Calculated properties

When Ag1 Cu1 Lu2 S4 [Pm, No. 6] is calculated with PET-OMAD-S (machine-learned potential), the unit cell volume is 160.8 Å³ and the number of atoms in the cell is 8.
When Ag3 C1 Y1 [Pm-3m, No. 221] is calculated with DFT (PBEsol), the unit cell volume (Z = 1) is 85.11 Å³ and the volume per atom is 17.02 Å³.
When Br1 Mg1 N1 Zn1 [R3m, No. 160] is calculated with r²SCAN+rVV10, the unit cell volume (hexagonal axes, Z = 3) is 178.3 Å³.
When TiRu5 [P-62m] is calculated with LAK, the unit cell volume is 86.69 Å³ and the number of atoms in the cell is 6.
When TiTaN [Pnma] is calculated with r2SCAN meta-GGA, the unit cell volume (Z = 4) is 153.1 Å³ and the volume per atom is 12.76 Å³.
When Mg1 Se3 Ti1 [P4mm, No. 99] is calculated with rev-vdW-DF2, the unit cell volume (Z = 1) is 142.5 Å³ and the volume per atom is 28.49 Å³.
We ran HSE06 hybrid DFT on MgAl2SiN4 [I-42m] and found that its unit cell volume (Z = 2) is 167.4 Å³.
When W4Fe2Ge [I4/mmm] is calculated with r2SCAN meta-GGA, the unit cell volume is 1431 Å³ and the number of formula units Z is 14.
We ran Stillinger-Weber (force field) on Zn3SSe2 [Imm2] and found that its unit cell volume (Z = 2) is 262.6 Å³.
We ran r2SCAN meta-GGA on ZnGaSnSb3 [Imm2] and found that its unit cell volume is 368.5 Å³, its number of formula units Z is 2 and its volume per atom is 30.71 Å³.
We ran DFT (PBE) on Sr$_2$MgWO$_6$ (strontium magnesium tungstate) [P4/mbm, No. 127] (remark: doubtful) and found that its unit cell volume is 263.1 Å³, its number of formula units Z is 2 and its volume per atom is 13.15 Å³.
When Al1 Bi1 Cu2 Mg28 O32 [Cmmm, No. 65] is calculated with r²SCANh, the unit cell volume is 1222 Å³ and the number of atoms in the cell is 128.
We ran MACE-MPA-0 (machine-learned potential) on Co1 O6 Pb1 Ru1 [P312, No. 149] and found that its unit cell volume (9 atoms) is 115.0 Å³ and its volume per atom is 12.78 Å³.
When Ge2 S4 Se6 Sn3 [P3m1, No. 156] is calculated with rVV10, the unit cell volume is 363.3 Å³ and the number of formula units Z is 1.
When ordered Sn$_{0.5}$Si$_{0.5}$O$_2$ [P2$_1$, No. 4] is calculated with r²SCAN+rVV10, the unit cell volume is 718.8 Å³ and the number of atoms in the cell is 60.
When CsCuAm2Se4 [Cmcm] is calculated with r²SCAN+rVV10, the unit cell volume is 896.3 Å³ and the number of atoms in the cell is 32.
When La2Zn12Al5 [R-3m] is calculated with r2SCAN meta-GGA, the unit cell volume (hexagonal axes) is 958.7 Å³, the number of atoms in the cell is 57 and the volume per atom is 16.82 Å³.
When ZnCu [Fd-3m] is calculated with r2SCAN meta-GGA, the unit cell volume is 399.9 Å³, the number of atoms in the cell is 32 and the volume per atom is 12.50 Å³.
When As2 In3 P1 [Cmc2$_1$, No. 36] is calculated with MACE-MPA-0+D3(BJ) (machine-learned potential), the unit cell volume (Z = 4) is 663.7 Å³.
When Ca4 Ga1 Se3 [Cmcm, No. 63] is calculated with r2SCAN meta-GGA, the unit cell volume (32 atoms) is 838.7 Å³ and the volume per atom is 26.21 Å³.
We ran r2SCAN meta-GGA on O4 Re1 Ru1 [P2/c, No. 13] and found that its unit cell volume is 124.2 Å³, its number of atoms in the cell is 12 and its volume per atom is 10.35 Å³.
When Cs2Cl [R-3m] is calculated with vdW-DF3-opt2, the unit cell volume (hexagonal axes, 9 atoms) is 546.1 Å³ and the volume per atom is 60.68 Å³.
When Al2 Nb1 O8 Ta1 [Cm, No. 8] is calculated with PET-MAD-S 1.6 (machine-learned potential), the unit cell volume is 282.1 Å³ and the number of atoms in the cell is 24.
When Pb3SnTe4 [R-3m] is calculated with r²SCAN+rVV10, the unit cell volume (hexagonal axes) is 806.2 Å³ and the number of atoms in the cell is 24.